At the MACE-MPA-0+D3(BJ) (machine-learned potential) level, trigonal B2Se3 (No. 152) shows a formation enthalpy of 0.10 eV atom⁻¹.